Within vdW-DF-cx, Cr1 Hf1 P1 [Pnma, #62] (remark: other calculations of this phase find no net moment) is found to have a total moment μ<sub>tot</sub> of 0.84 μB per formula unit.